{"compound": "WPt2", "space_group": "Immm", "method": "r²SCAN", "V/N [A^3/atom]": 15.2}
{"compound": "W3Be2B2", "space_group": "No. 71", "method": "r²SCAN", "formation energy from the elements [eV per atom]": -0.31}
{"compound": "Rb2Ag2TiSe4", "space_group": "C222", "method": "r2SCAN+rVV10", "rubidium 4p occupation number per atom": 6.0, "band center ε_4p − E_VBM of occupied Rb states [eV]": -11.12, "silver 4d occupation number per atom": 9.8, "band center ε_4d − E_VBM of occupied Ag states [eV]": -3.78, "titanium 3d occupation number per atom": 2.8, "band center ε_3d − E_VBM of occupied Ti states [eV]": -2.23}
{"compound": "Ni14ZnSn", "space_group": "No. 123", "method": "r²SCAN", "average Bader charge of Ni [e]": -0.06, "average Bader charge of Zn [e]": 0.33, "average Bader charge of Sn [e]": 0.54}
{"compound": "C17H12BrClN2O", "space_group": "No. 2", "method": "HSE", "calculated smallest direct gap [eV]": 3.52, "calculated E_g^SOC [eV]": 3.49}
{"compound": "V2Co3Pt4", "space_group": "No. 12", "method": "r²SCAN", "plasma frequency [eV]": 3.38, "v_F,rms [×10⁵ m/s]": 2.77, "electrical resistivity times electron MFP [×10⁻¹⁶ Ω m²]": 13.4, "smallest principal plasma frequency [eV]": 2.99, "maximum plasma energy ħω_p [eV]": 3.83, "product of resistivity and electron mean free path along the most favourable axis [×10⁻¹⁶ Ω m²]": 10.4}
{"compound": "Ba3CaIrO6", "space_group": "R-3c", "method": "r²SCAN", "conduction-band density-of-states effective mass [m_e]": 4.1, "effective density of states for electrons at T = 300 K [cm^-3]": 2.1e+20, "spacing of the two lowest conduction bands in the spin channel of the CBM [eV]": 0.00, "exchange splitting between the conduction band minima of the two spin channels [eV]": 2.33, "m_h* [m_e]": 3.7, "density of states effective mass of holes [m_e]": 4.3}
{"compound": "BaLaCoTaO6", "space_group": "No. 8", "method": "r2SCAN+U", "V_zz at the Ba nucleus [×10²¹ V/m²]": -6.40, "(V_xx − V_yy)/V_zz at the Ba site": 0.66, "Ba NQCC (absolute value) [MHz]": 36.5, "highest-frequency Ba NQR line [MHz]": 19.5, "V_zz at the La nucleus [×10²¹ V/m²]": -7.32, "(V_xx − V_yy)/V_zz at the La site": 0.32}